{"compound": "CsSrCrO4", "space_group": "P21/m", "method": "r2SCAN + SOC", "spin part of the magnetisation [T]": 0.09}
{"compound": "orthorhombic Sc4PN2", "space_group": "Cmcm", "method": "r2SCAN meta-GGA", "Sc 3d partial density of states at the Fermi level per eV per Sc atom": 0.62, "P 3p partial density of states at the Fermi level per eV per P atom": 0.036, "N 2p partial density of states at the Fermi level per eV per N atom": 0.049}
{"compound": "orthorhombic LiCa2Mg3Au6", "space_group": "Cmmm", "method": "HSE06 hybrid DFT", "mean density of states in a window of roughly ±0.4 eV centred on EF [states/eV per atom]": 0.298, "maximum zone-centre vibrational frequency of the computational cell [cm-1]": 270.6}
{"compound": "RbCuC2", "space_group": "P42/mmc", "system": "B substituting for C, 1 in 16", "method": "r2SCAN meta-GGA", "a-axis length [Å]": 4.917, "lattice parameter c [Å]": 8.335, "mean dopant–nearest-neighbour distance [Å]": 1.386, "relative change in volume per atom [%]": 1.035}
{"compound": "triclinic C24H28B2CaN16O2", "space_group": "P-1", "method": "r2SCAN+rVV10", "DOS effective mass md* of the conduction band [m₀]": 4.6, "NC (300 K) [cm⁻³]": 2.5e+20, "CB1–CB2 separation [eV]": 0.00, "hole effective mass mp* [m₀]": 4.9, "valence band DOS mass [m₀]": 4.3, "Nv at 300 K [cm⁻³]": 2.2e+20}
{"compound": "BiFeAl2O6", "space_group": "R3", "system": "neutral O vacancy (3-fold site), 40-atom cell", "method": "DFT (PBEsol)", "remark": "not the ground state; doubtful: a label or description may not fit the structure that was computed", "net spin magnetisation per cell [μB]": 18, "maximum local spin moment [μB]": 3.738}
{"compound": "CaSb2Te4", "space_group": "R-3m", "method": "r2SCAN + SOC", "remark": "The undoped crystal's own electrons and holes change the coefficient by 10 μV/K or more up to 10¹⁸ per cm³ at 600 K and up to 10¹⁹ at 900 K, and the second set's often at heavier doping and lower temperature too. Those values, of which some even have their sign reversed, hang on the gap, and on giving electrons and holes the same relaxation time. r2SCAN usually makes a gap too narrow. HSE06 gives these bands a gap of 0.53 eV", "Seebeck coefficient at zero doping and T = 300 K [μV K⁻¹]": -174, "Seebeck coefficient at zero doping and T = 600 K [μV K⁻¹]": -98, "Seebeck coefficient at zero doping and T = 900 K [μV K⁻¹]": -71}
{"compound": "orthorhombic Co6GaAl5", "space_group": "Cmmm", "system": "-0.5% biaxial strain in the (001) plane", "method": "r2SCAN meta-GGA", "a-axis length [Å]": 3.978, "unit-cell edge length b [Å]": 11.93, "lattice parameter c [Å]": 5.676, "ρ_calc [g/cm^3]": 6.883, "mean nearest-neighbour distance [Å]": 2.438, "min. Co–1NN distance [Å]": 2.435}
{"compound": "BaTb2S4", "space_group": "Pnma", "system": "interstitial Ba, in the growth that favours it most", "method": "r2SCAN+rVV10 with HSE06 band edges", "remark": "further charges may be stable", "E_f(q = +2, EF = E_VBM) [eV]": -0.12, "E_f(q = +1, EF = E_VBM) [eV]": 2.33, "E_f(q = 0, EF = E_VBM) [eV]": 4.88}
{"compound": "tetragonal ordered ScIn0.8Ga0.2(101) surface", "space_group": "P4/mmm", "system": "9.4 Å film", "method": "HSE06 hybrid DFT", "remark": "doubtful: it includes the strain energy of another functional's geometry", "surface energy per unit area [J m-2]": 1.3}
{"compound": "cubic C(111) covered by In6S7(001)", "method": "r2SCAN+rVV10", "shortest distance across the interface [Å]": 1.84}
{"compound": "triclinic NbSe2Cl2", "space_group": "P-1", "system": "chlorine vacancy, site 2i at 0.42 0.85 0.22", "method": "HSE06 hybrid DFT", "(+1/0) defect level above the top of the valence band [eV]": 1.09, "(+1/0) defect level below the bottom of the conduction band [eV]": 0.79, "(0/−1) defect level above the top of the valence band [eV]": 1.15, "(0/−1) defect level below the bottom of the conduction band [eV]": 0.73}
{"compound": "Fm-3m YB12(111) on Fm-3m Rb2Te(111)", "method": "r2SCAN+rVV10", "shortest distance across the interface [Å]": 3.22}
{"compound": "Ruddlesden–Popper Sr3Ti2O7", "system": "migration of the oxygen vacancy, ion charge: -2, path: the easiest", "method": "r2SCAN on a learned potential's paths", "E_mig [eV]": 0.94}
{"compound": "monoclinic Cu4Au", "space_group": "C2/m", "method": "r2SCAN meta-GGA", "⟨ε2^inter⟩ (800–2500 nm)": 20}
{"compound": "Ti2Ni2Sn", "space_group": "P4/mbm", "method": "r2SCAN meta-GGA", "unscreened plasma frequency [eV]": 3.34, "Fermi velocity vF (rms) [×10⁵ m/s]": 3.34, "electrical resistivity times electron MFP [×10⁻¹⁶ Ω m²]": 15.9, "lowest free-carrier plasma energy [eV]": 2.17, "ħω_p (max) [eV]": 4.91, "ρλ along the most favorable axis [×10⁻¹⁶ Ω m²]": 8.15}
{"compound": "orthorhombic Sr2MgSb2", "space_group": "Cmc21", "system": "magnesium vacancy", "method": "r2SCAN+rVV10 with HSE06 band edges", "(+1/0) defect level above the top of the valence band [eV]": 0.03, "(+1/0) defect level below the bottom of the conduction band [eV]": 1.34, "(0/−1) defect level above the top of the valence band [eV]": 0.07, "(0/−1) defect level below the bottom of the conduction band [eV]": 1.30, "(−1/−2) defect level above the top of the valence band [eV]": 0.30, "(−1/−2) defect level below the bottom of the conduction band [eV]": 1.06}
{"compound": "monoclinic calcium metastannate (CaSnO3)", "space_group": "C2/m", "method": "rVV10", "lowest optical phonon frequency at Γ (imaginary shown as negative) [cm-1]": 50.71}
{"compound": "CrB-type vanadium monoboride", "system": "conduction-band electrons", "method": "HSE06 + SOC", "Seebeck coefficient α for a doping density of 1e+18/cm³ at 600 K [μV K⁻¹]": -31, "Seebeck coefficient α for a doping density of 1e+19/cm³ at 600 K [μV K⁻¹]": -31, "Seebeck coefficient α for a doping density of 1e+20/cm³ at 600 K [μV K⁻¹]": -31, "Seebeck coefficient α for a doping density of 1e+21/cm³ at 600 K [μV K⁻¹]": -29}
{"compound": "monoclinic ordered AgTe0.5S1.5", "space_group": "Cc", "system": "niobium substitutional on tellurium", "method": "HSE06 hybrid DFT", "(+1/0) defect level above the top of the valence band [eV]": 0.96, "(+1/0) defect level below the bottom of the conduction band [eV]": 1.31, "(0/−1) defect level above the top of the valence band [eV]": 1.35, "(0/−1) defect level below the bottom of the conduction band [eV]": 0.92}
{"compound": "tetragonal V6MnCo", "space_group": "P4/mmm", "method": "r2SCAN meta-GGA", "d ln μ/d ln V of the magnetic moment μ": 6.02, "bulk modulus of elasticity [GPa]": 161}
{"compound": "monoclinic CuAl2Se3Br", "space_group": "Cm", "system": "on the lattice of CuAl2Se3I", "method": "rMGGAC", "remark": "doubtful: the run may have ended in a false, metastable or unconverged electronic or spin state", "theoretical Eg (direct) [eV]": 1.872}
{"compound": "InAlP2", "space_group": "I-42d", "system": "Mg on Al's site, in the growth that favours it most", "method": "r2SCAN with HSE06 band edges", "ΔHf (EF = E_VBM + Eg/2) [eV]": 0.51}
{"compound": "rhombohedral CaPb2As2", "space_group": "R-3m", "method": "r2SCAN+rVV10", "opaque-surface solar absorptance α_sol [%]": 57, "fraction of daylight transmitted by a 10-nm-thick film [%]": 27, "spectral width of the indefinite-permittivity range [eV]": 0.00, "⟨ε2^inter⟩ (800–2500 nm)": 3.3}